At the r2SCAN+U level, spinel zinc iron oxide shows a free energy of adsorption ΔG<sub>ads</sub> of OH of 0.96 eV, an oxygen evolution overpotential η of 1.08 V and a ΔG_O* − ΔG_OH* of 2.31 eV.

According to r2SCAN+rVV10, HgZnTe<sub>2</sub> (mercury zinc telluride) [Cm] has a stiffness coefficient c<sub>46</sub> of 5.8 GPa.

At the r2SCAN level, Sr2Ag5Ga4 [Fmmm] shows an average Sr Bader charge of 1.41 e, an average Ag Bader charge of -0.49 e and an average Ga Bader charge of -0.09 e.

At the r2SCAN level, the (10-10) facet of BaCaMgF<sub>6</sub> (barium calcium magnesium fluoride) [P-31c] (outermost layer Mg (out of CaMg), subsurface 2 F, 2 F, Ca (out of CaMg) and 2 F) shows an occupied surface-state level above the bulk VBM of 0.51 eV, an empty surface state depth below E<sub>C</sub> of 0.20 eV and a mean in-plane tensile surface stress of -0.4 N/m.

At the r2SCAN level, BaRuZn2In [P4/mmm] shows a wavelength of the reflectance dip of 440 nm and a reflectance at the dip minimum of 30 %.

At the r2SCAN+U shifted to the HSE06 gap level, InCrF5 [Immm] shows a photon energy hν at the 1 per micron onset of direct absorption of 4.52 eV, a computed optical absorption onset relative to E<sub>g</sub> of 1.29 eV, a photon energy hν at the 10 per micron onset of direct absorption of 7.05 eV, a direct contribution to the absorption coefficient at 589 nm of 0.00 per μm and an ideal PCE at 0.5 μm absorber thickness (direct transitions only) of 0.7 %.

At the r2SCAN level, intermetallic Ti<sub>3</sub>TaFe<sub>8</sub> [R3m] shows a smallest iron–iron separation d<sub>min</sub> of 2.41 Å, a nearest-neighbour bond length d(Ti–Fe) of 2.82 Å and a nearest-neighbour bond length d(Ta–Fe) of 2.83 Å.

According to PET-OMat-S+D3(BJ) (machine-learned potential), InAl<sub>4</sub>N<sub>5</sub> (indium aluminum nitride) [R-3m] ((0001) biaxial strain, ε = -1.6%) has a mean atomic volume of 9 Å3/atom.

At the r2SCAN level, MgSnF<sub>4</sub> (magnesium tin fluoride) [C2/c] shows an EFG tensor eigenvalue V<sub>zz</sub> for Mg of -0.99 ×10²¹ V/m², a Mg-site field-gradient asymmetry parameter of 0.96, an unsigned quadrupole coupling constant (QCC) of Mg of 4.76 MHz, a maximum magnesium nuclear quadrupole resonance (NQR) frequency of 1.27 MHz, an EFG tensor eigenvalue V<sub>zz</sub> for Sn of 6.42 ×10²¹ V/m² and a Sn-site field-gradient asymmetry parameter of 0.70.

According to r2SCAN, MnCu3Au2 [Fddd] has a Mn 3d partial density of states at the Fermi level per eV per Mn atom of 0.37, a Cu 3d partial density of states at the Fermi level per eV per Cu atom of 0.092 and an Au 5d partial density of states at the Fermi level per eV per Au atom of 0.061.

According to PBEsol, a nanosheet of dichlorodioxomolybdenum(VI) has an electron affinity (EA) of 5.9 eV.

At the r2SCAN, intrinsic part, bands filled at 300 K level, intermetallic Sc<sub>5</sub>Ir<sub>2</sub>Ga<sub>5</sub> [Immm] shows a r2SCAN spin Hall conductivity with spin polarization parallel to the spin current of 249 ħ/e S/cm and a r2SCAN SHC of -213 ħ/e S/cm.

According to HSE06, RbTlPuCl<sub>6</sub> (rubidium thallium plutonium chloride) [P-31c] has a computed electronic band gap of 2.2 eV.

At the PBEsol level, B<sub>7</sub>N<sub>2</sub>P<sub>4</sub>As [R3m] shows a hole effective mass (harmonic mean over directions) of 0.335 mₑ, a Voigt–Reuss–Hill shear modulus of 129.8 GPa, a Young's modulus (Voigt–Reuss–Hill average) of 316.0 GPa, an elastic stiffness constant C<sub>11</sub> of 330.9 GPa and an elastic stiffness constant C<sub>12</sub> of 139.3 GPa.

At the PBE level, Ba<sub>2</sub>SmInTe<sub>5</sub> (barium samarium indium telluride) [Cmc2<sub>1</sub>] shows a ΔE<sub>f</sub> of -1.3 eV/atom.

According to r2SCAN, HgCd2ZnSb4 [P21] has a mean atomic volume of 28 Å3/atom.

According to r2SCAN+rVV10 shifted to the HSE06 gap, Tl3Sr2NpS6 [C2/m] has a computed optical absorption onset relative to E<sub>g</sub> of 0.22 eV, a photon energy hν at the 10 per micron onset of direct absorption of 2.11 eV, a direct contribution to the absorption coefficient at 589 nm of 9.4 per μm and an ideal PCE at 0.5 μm absorber thickness (direct transitions only) of 23.7 %.

At the r2SCAN level, intermetallic Ba<sub>2</sub>MgZn<sub>4</sub>In<sub>3</sub> [P-4m2] shows a Drude plasma frequency of 4.50 eV, a root-mean-square Fermi velocity of 6.38 ×10⁵ m/s, a λ × ρ<sub>0</sub> of 16.4 ×10⁻¹⁶ Ω m², a minimum plasma frequency of 4.16 eV, an ω<sub>p</sub>,max of 4.65 eV and a resistivity–mean free path product along the best axis of 14.7 ×10⁻¹⁶ Ω m².

At the r2SCAN level, Ca<sub>2</sub>PtP (calcium platinum phosphide) [Amm2] shows a shear modulus of elasticity of 30.2 GPa, a tensile modulus of 78.2 GPa, a ν of 0.30, a calculated density of 5.54 g/cc, a hydrostatic bulk modulus of 61.9 GPa and a universal anisotropy of 0.93.

According to r2SCAN, Sn-119 Moessbauer spectrometry of intermetallic Ca<sub>2</sub>NiIrSn<sub>2</sub> [Ibam] has an isomer shift (IS) at the Sn site relative to CaSnO<sub>3</sub> or SnO<sub>2</sub> of 1.72 mm/s, a tin quadrupole splitting Δ of 0.10 mm/s, an EFG tensor eigenvalue V<sub>zz</sub> for Sn of -1.21 ×10²¹ V/m² and a Sn-site field-gradient asymmetry parameter of 0.25.

According to r2SCAN, Sr2SeO5 [I4mm] has a hole eff. mass (ab plane) of 2.0 mₑ and a m<sub>h</sub>* along c of 11 mₑ.

At the r2SCAN level, intermetallic Rb<sub>2</sub>KNaPb<sub>4</sub> [Cmcm] shows an average Rb Bader charge of 0.71 e, an average K Bader charge of 0.78 e, an average Na Bader charge of 0.77 e and an average Pb Bader charge of -0.74 e.

According to r2SCAN, intermetallic LaY<sub>2</sub>Ru [Cmcm] has a N(E<sub>F</sub>) of 0.96 per eV per atom.

At the r2SCAN+U level, Ni<sub>3</sub>O<sub>4</sub> (nickel oxide) [Cmmm] (300 K) shows a lattice thermal conductivity of 24 W/(m K), a monoisotopic lattice thermal conductivity of 25 W/(m K), a phonon thermal conductivity κ<sub>ph</sub> in grains of size 100 nm of 13 W/(m K), a lattice thermal diffusivity of 7.8 mm²/s, a constant-volume volumetric heat capacity ρc_v of 3.06 MJ/(m³ K) and an anharmonic phonon line width in % of frequency (heat-capacity-weighted average) of 1.1.